DFT results

| Compound | Space group | Case | Functional | Remark | Result |
|---|---|---|---|---|---|
| IrPd₃Ge₄ | No. 6 | - | DFT (r2SCAN) | - | bare plasma frequency ωpl 3.86 eV; RMS Fermi velocity 6.22 ×10⁵ m/s; λ × ρ0 21.3 ×10⁻¹⁶ Ω m²; minimum unscreened plasma frequency 2.90 eV; highest plasma frequency ωp in any direction 4.37 eV; resistivity × MFP along the best axis 17.2 ×10⁻¹⁶ Ω m² |
| olivine-type Ca₂SnS₄ | - | p-type carriers | r2SCAN + spin-orbit coupling | - | thermoelectric power at 300 K and a carrier density of 1e+18 cm⁻³ 555 μV K⁻¹; thermoelectric power at 300 K and a carrier density of 1e+19 cm⁻³ 361 μV K⁻¹; thermoelectric power at 300 K and a carrier density of 1e+20 cm⁻³ 192 μV K⁻¹; thermoelectric power at 300 K and a carrier density of 1e+21 cm⁻³ 68 μV K⁻¹ |
| junction between Cd₀.₈₁₂₅Zn₀.₁₈₇₅Se and GaSb (substrate: GaSb(110)) | - | - | HSE06 + spin-orbit coupling | - | valence band discontinuity ΔEv (positive if higher in Cd0.8125Zn0.1875Se) -1.477 eV; calculated energy gap of Cd0.8125Zn0.1875Se 1.403 eV; calculated energy gap of GaSb 0.593 eV |
| Zr | No. 72 | - | DFT (r2SCAN) | - | stiffness coefficient c11 102 GPa; stiffness coefficient c12 86.7 GPa; stiffness coefficient c13 59.9 GPa; stiffness coefficient c22 127 GPa; stiffness coefficient c23 62.9 GPa; stiffness coefficient c33 170 GPa |
| MnInSn₂S₅ | No. 4 | - | r2SCAN+rVV10 | - | electric field gradient Vzz at Mn 1.90 ×10²¹ V/m²; Mn-site field-gradient asymmetry parameter 0.36; Mn quadrupolar coupling magnitude 15.2 MHz; highest-frequency Mn NQR line 4.45 MHz; electric field gradient Vzz at In -4.44 ×10²¹ V/m²; In-site field-gradient asymmetry parameter 0.58 |
| α-CaF₂ | - | La at the Ca position complexed with a Ca vacancy (La_Ca–V_Ca) | hybrid DFT (HSE06) | shallow levels aren't counted | most negative thermodynamically stable charge state -1 e |
| Sb₂O₂S | No. 11 | - | rVV10 | - | hole conductivity effective mass (directional harmonic mean) 3.812 m₀ |
| La2RuGa | P21/m | - | DFT (r2SCAN) | - | bare intraband plasma frequency ħω_p 3.09 eV; minimum Drude plasma frequency over polarization directions 2.74 eV; lowest plasmon frequency 12.28 eV; plasmonic FOM (−Re ε/Im ε) at 633 nm 0.12; solar-weighted absorptance of an optically thick sample 39 %; fraction of daylight transmitted by a 10-nm-thick film 22 % |